GGA-PBEsol predicts that SrPtAs in #194 has a volume of the conventional unit cell (6 atoms) of 138.6 Å³.
HSE predicts that Au2InBi in P-6m2 has a volume of the conventional unit cell of 96.22 Å³ and a number of atoms in the cell of 4.
GGA-PBEsol gives TiPtCuIn in #216 a volume of the conventional unit cell of 248.8 Å³ and a number of formula units Z of 4.
r2SCAN+rVV10 gives CsTlFe2Se4 in Cm a volume of the conventional unit cell of 455.7 Å³ and a number of formula units Z of 2.
HSE predicts that YTiAl₄ in #216 has a volume of the conventional unit cell (Z = 4) of 432.5 Å³ and a volume per atom of 18.02 Å³.
GAM predicts that GeSi₅N₈ in #216 has a volume of the conventional unit cell of 480.1 Å³, a number of formula units Z of 4 and a volume per atom of 8.572 Å³.
GGA-PBE gives alpha-aluminium arsenate a volume of the conventional unit cell (Z = 3) of 262.4 Å³.
r²SCAN gives As₂TeSe₂ in #160 a volume of the conventional unit cell (hexagonal axes) of 385.4 Å³ and a number of atoms in the cell of 15.
r²SCAN gives CuRh2O4 in I41/amd a volume of the conventional unit cell (Z = 4) of 304.9 Å³ and a volume per atom of 10.89 Å³.
r²SCAN gives ErIrBe4 in F-43m a volume of the conventional unit cell of 280.3 Å³ and a number of formula units Z of 4.
r2SCAN+rVV10 gives CuGeAsTe in #31 a volume of the conventional unit cell of 192.0 Å³ and a number of atoms in the cell of 8.
r2SCAN+rVV10 predicts that CsTl₂U₃Se₈ in #8 has a volume of the conventional unit cell of 1001 Å³ and a number of formula units Z of 2.
r²SCAN gives WSi₃C₄ in #156 a volume of the conventional unit cell of 175.3 Å³, a number of formula units Z of 2 and a volume per atom of 10.96 Å³.
HSE gives Rb₂KTeH in #123 a volume of the conventional unit cell (Z = 1) of 170.9 Å³ and a volume per atom of 34.19 Å³.
GGA-PBEsol gives WRh₂Al in #139 a volume of the conventional unit cell of 112.7 Å³, a number of atoms in the cell of 8 and a volume per atom of 14.09 Å³.
GGA-PBEsol gives WGeO₄ in #123 a volume of the conventional unit cell (Z = 1) of 57.76 Å³.
GGA-PBEsol gives K₂TaBiO₆ in #225 a volume of the conventional unit cell of 540.4 Å³, a number of atoms in the cell of 40 and a volume per atom of 13.51 Å³.
GGA-PBEsol gives TiVB₂ in #14 a volume of the conventional unit cell (Z = 4) of 154.2 Å³ and a volume per atom of 9.640 Å³.
r2SCAN+rVV10 predicts that HgPb2Sb2 in I4/mmm has a volume of the conventional unit cell (10 atoms) of 348.8 Å³ and a volume per atom of 34.88 Å³.
revPBE+D3(BJ) gives CsKCd₂Cl₆ in #225 a volume of the conventional unit cell of 1172 Å³ and a number of atoms in the cell of 40.
r²SCAN predicts that Ag₂MgHfO₄ in #60 has a volume of the conventional unit cell of 432.6 Å³ and a number of atoms in the cell of 32.
PET-OMat-S (machine-learned potential) predicts that Ta4NiPd5 in Cmmm has a volume of the conventional unit cell of 314.9 Å³ and a number of atoms in the cell of 20.
HSEsol gives Sn₁₄Te₁₃S in #148 a volume of the conventional unit cell (hexagonal axes, Z = 3) of 2558 Å³.
r2SCAN+rVV10 predicts that Pb2NbZrO6 in Fm-3m has a volume of the conventional unit cell (40 atoms) of 550.9 Å³.
rSCAN predicts that CaPd2As2 in I4/mmm has a volume of the conventional unit cell (10 atoms) of 189.2 Å³ and a volume per atom of 18.92 Å³.
r²SCAN gives Ni4Ag in R-3m a volume of the conventional unit cell (hexagonal axes) of 179.5 Å³ and a number of formula units Z of 3.
r²SCAN predicts that La₂IrPt₃Sb₄ in #115 has a volume of the conventional unit cell (10 atoms) of 228.0 Å³.
LDA gives RbBiS2 in R-3m a volume of the conventional unit cell (hexagonal axes, 12 atoms) of 330.6 Å³ and a volume per atom of 27.55 Å³.
r²SCAN gives Ba₄Ir₃O₁₀ in #14 a volume of the conventional unit cell of 510.0 Å³ and a number of atoms in the cell of 34.
N12 predicts that Hg₈SeTe₇ in #111 has a volume of the conventional unit cell (16 atoms) of 554.3 Å³.
GFN1-xTB (tight binding) gives GaP (gallium(III) phosphide) a volume of the conventional unit cell of 180.2 Å³, a number of atoms in the cell of 8 and a volume per atom of 22.53 Å³.
N12 predicts that BaNiZn in #194 has a volume of the conventional unit cell of 144.5 Å³, a number of atoms in the cell of 6 and a volume per atom of 24.08 Å³.